First-principles data

Cu₃Er₃Sb₄ [I4̄3d, no. 220]
functional: DFT (r2SCAN)
high-frequency edge of the phonon DOS: 214 1/cm
average phonon frequency: 125 1/cm
Debye temperature from the mean phonon frequency: 240 K
maximum phonon gap width Δω_max: 8 1/cm
zero-point energy correction: 23.3 meV atom⁻¹
specific heat cv at 298 K: 0.204 J g⁻¹ K⁻¹

F₃Sc [Pm3̄m, no. 221], O_F center, at the chemical potential limit most favorable to the defect
functional: r2SCAN with HSE06 band edges
defect formation energy at mid-gap: 1.85 eV

Br₆GaIn₂Y [R3, no. 146]
functional: hybrid DFT (HSE06)
calculated bandgap: 3.56 eV

F₄Ir [P2₁/c, no. 14]
functional: r2SCAN+rVV10
enthalpy of formation: -1.56 eV per atom